[r2SCAN] Co21Al2B6 (Fm-3m): electron occupation of the 3d subshell per cobalt atom = 7.8, normalized first moment of the occupied Co 3d projected density of states about E_F = -2.50 eV, electron occupation of the 3p subshell per aluminum atom = 2.5, normalized first moment of the occupied Al 3p projected density of states about E_F = -3.94 eV, electron occupation of the 2p subshell per boron atom = 2.8, normalized first moment of the occupied B 2p projected density of states about E_F = -4.66 eV
[r2SCAN] monoclinic ScPt₂Zn₂ (P2₁/m): electron occupation of the 3d subshell per scandium atom = 2.0, normalized first moment of the occupied Sc 3d projected density of states about E_F = -2.81 eV, electron occupation of the 5d subshell per platinum atom = 9.2, normalized first moment of the occupied Pt 5d projected density of states about E_F = -3.47 eV, electron occupation of the 3d subshell per zinc atom = 10, normalized first moment of the occupied Zn 3d projected density of states about E_F = -7.56 eV
[r2SCAN] tetragonal Zr₂Pt₂Bi (P4/mbm): electron occupation of the 6p subshell per bismuth atom = 3.4, normalized first moment of the occupied Bi 6p projected density of states about E_F = -3.90 eV
[r2SCAN] BaAuSn4 (Cmcm): electron occupation of the 5p subshell per tin atom = 2.7, normalized first moment of the occupied Sn 5p projected density of states about E_F = -2.61 eV
[r²SCAN+rVV10] orthorhombic LiTl₂PbBr₅ (Cmc2₁): electron occupation of the 4p subshell per bromine atom = 5.4, Br 4p-band center vs. VBM (occupied states) = -1.86 eV
[r2SCAN] orthorhombic LaTa₄Ge₂ (Cmmm): electron occupation of the 5d subshell per lanthanum atom = 2.3, normalized first moment of the occupied La 5d projected density of states about E_F = -2.42 eV, electron occupation of the 4f subshell per lanthanum atom = 0.2, normalized first moment of the occupied La 4f projected density of states about E_F = -1.70 eV, electron occupation of the 5d subshell per tantalum atom = 4.0, normalized first moment of the occupied Ta 5d projected density of states about E_F = -1.92 eV
[r2SCAN] monoclinic La₂RhGa₂ (C2/m): electron occupation of the 5d subshell per lanthanum atom = 2.0, normalized first moment of the occupied La 5d projected density of states about E_F = -2.05 eV, electron occupation of the 4f subshell per lanthanum atom = 0.2, normalized first moment of the occupied La 4f projected density of states about E_F = -1.53 eV, electron occupation of the 4d subshell per rhodium atom = 8.3, normalized first moment of the occupied Rh 4d projected density of states about E_F = -2.57 eV
[r²SCAN+U] triclinic La₄CuZnRh₂O₁₂ (P1̄): electron occupation of the 3d subshell per zinc atom = 9.9, Zn 3d-band center vs. VBM (occupied states) = -5.54 eV, electron occupation of the 4d subshell per rhodium atom = 7.0, Rh 4d-band center vs. VBM (occupied states) = -3.31 eV, electron occupation of the 2p subshell per oxygen atom = 4.9, O 2p-band center vs. VBM (occupied states) = -3.17 eV
[r2SCAN] cubic Sr₂FeH₆ (Fm3̄m): electron occupation of the 3d subshell per iron atom = 7.2, Fe 3d-band center vs. VBM (occupied states) = -0.58 eV, electron occupation of the 1s subshell per hydrogen atom = 1.4, H 1s-band center vs. VBM (occupied states) = -3.38 eV
[r²SCAN+rVV10] vacancy-ordered double perovskite Cs₂RhCl₆: electron occupation of the 5p subshell per cesium atom = 6.0, Cs 5p-band center vs. VBM (occupied states) = -6.24 eV, electron occupation of the 4d subshell per rhodium atom = 7.8, Rh 4d-band center vs. VBM (occupied states) = -2.71 eV, electron occupation of the 3p subshell per chlorine atom = 5.5, Cl 3p-band center vs. VBM (occupied states) = -1.97 eV
[r²SCAN+rVV10] rhombohedral Ag₃Bi₃MnSe₈ (R3̄m): electron occupation of the 4d subshell per silver atom = 9.8, normalized first moment of the occupied Ag 4d projected density of states about E_F = -3.79 eV, electron occupation of the 6s subshell per bismuth atom = 2.0, normalized first moment of the occupied Bi 6s projected density of states about E_F = -10.63 eV, electron occupation of the 6p subshell per bismuth atom = 2.4, electron occupation of the 3d subshell per manganese atom = 5.3
[r2SCAN] orthorhombic LaMg₅Ga₃ (Cmcm): electron occupation of the 4p subshell per gallium atom = 3.4, normalized first moment of the occupied Ga 4p projected density of states about E_F = -2.03 eV
[r2SCAN] tetragonal ScIr₄Sn₆ (I4̄2m): electron occupation of the 5p subshell per tin atom = 2.6, normalized first moment of the occupied Sn 5p projected density of states about E_F = -4.06 eV
[r²SCAN+rVV10] cubic KNa₂Bi (Fm3̄m): electron occupation of the 3p subshell per potassium atom = 6.0, K 3p-band center vs. VBM (occupied states) = -15.20 eV, electron occupation of the 6s subshell per bismuth atom = 1.8, Bi 6s-band center vs. VBM (occupied states) = -9.59 eV, electron occupation of the 6p subshell per bismuth atom = 4.7, Bi 6p-band center vs. VBM (occupied states) = -1.03 eV
[r²SCAN+rVV10] triclinic C₁₃H₁₃BrN₂O₄ (P1̄): electron occupation of the 2p subshell per carbon atom = 2.8, C 2p-band center vs. VBM (occupied states) = -4.90 eV, electron occupation of the 1s subshell per hydrogen atom = 0.6, H 1s-band center vs. VBM (occupied states) = -5.50 eV, electron occupation of the 2p subshell per oxygen atom = 4.5, O 2p-band center vs. VBM (occupied states) = -4.13 eV
[r2SCAN] La4AgCu6S10 (P-1): electron occupation of the 4d subshell per silver atom = 9.8, normalized first moment of the occupied Ag 4d projected density of states about E_F = -3.63 eV, electron occupation of the 5d subshell per lanthanum atom = 1.8, electron occupation of the 4f subshell per lanthanum atom = 0.2, normalized first moment of the occupied La 4f projected density of states about E_F = -1.77 eV, electron occupation of the 3d subshell per copper atom = 9.7